Simulation summary

[DFT (r2SCAN)] Mg3Au4Zn2 [C2/m]: unit cell volume (18 atoms) = 303.3 Å³
[HSEsol] Ca5Mg [P4/mmm]: unit cell volume = 233.0 Å³, number of atoms in the cell = 6
[DFT-PBE] PbSnSe2 [R-3m]: unit cell volume (hexagonal axes, Z = 3) = 345.4 Å³
[DFT (r2SCAN)] Li2Y [Fd-3m]: unit cell volume (Z = 8) = 585.8 Å³
[HSE03] Ag4Si [Cmmm]: unit cell volume (10 atoms) = 182.1 Å³
[DFT-PBE] BaSi2 [P6/mmm]: unit cell volume = 76.83 Å³, number of formula units Z = 1
[PBE+D3(BJ)] Cd3HgS2Se2 [Pmm2]: unit cell volume = 217.0 Å³, number of atoms in the cell = 8
[DFT (r2SCAN)] YbMnSb2 [P4/nmm]: unit cell volume (8 atoms) = 198.2 Å³
[rMS-RPBEl] W2Ti2CuAl3 [P4mm]: unit cell volume (8 atoms) = 122.0 Å³, volume per atom = 15.25 Å³
[DFT (r2SCAN)] PtIn2GeO6 [R3]: unit cell volume (hexagonal axes, Z = 3) = 356.2 Å³
[SCAN] LiPS [P2_1/m]: unit cell volume = 112.9 Å³, number of atoms in the cell = 6
[DFT (r2SCAN)] rock-salt HoSe [Fm-3m]: unit cell volume (8 atoms) = 185.1 Å³, volume per atom = 23.14 Å³
[PET-MAD-S 1.6 (machine-learned potential)] PtBiSb [R3]: unit cell volume (hexagonal axes, 36 atoms) = 879.0 Å³, volume per atom = 24.42 Å³
[DFT-PBEsol] Ir3Pt4Cu [P4/mmm]: unit cell volume = 113.9 Å³, number of formula units Z = 1
[DFT-PBEsol] Na3Ga [P4/mmm]: unit cell volume (4 atoms) = 114.0 Å³
[r²SCAN+D3(BJ)-ATM] Ca4N2HCl [R-3m]: unit cell volume (hexagonal axes, 24 atoms) = 412.2 Å³, volume per atom = 17.17 Å³
[SCAN+rVV10] Ba3Zn2Sb4 [C2/m]: unit cell volume (Z = 2) = 592.7 Å³, volume per atom = 32.93 Å³
[MACE-MPA-0 (machine-learned potential)] ScAlO3 [C2/m]: unit cell volume = 212.4 Å³, number of formula units Z = 4
[Stillinger-Weber (force field)] wurtzite CdTe [P63mc]: unit cell volume = 137.7 Å³, number of atoms in the cell = 4, volume per atom = 34.43 Å³
[DFT (r2SCAN)] Mn2Si [P4/nmm]: unit cell volume (Z = 2) = 71.82 Å³
[r²SCAN+rVV10] Rb3VS4 [Pnma]: unit cell volume (Z = 4) = 952.0 Å³
[DFT (r2SCAN)] TiO(SO4) [Pnma]: unit cell volume (28 atoms) = 383.3 Å³, volume per atom = 13.69 Å³
[DFT-PBEsol] tetragonal PbTiO3 [P4mm]: unit cell volume (5 atoms) = 63.48 Å³
[PBE+U] Rb2AgNiF6 [Fm-3m]: unit cell volume = 628.0 Å³, number of formula units Z = 4, volume per atom = 15.70 Å³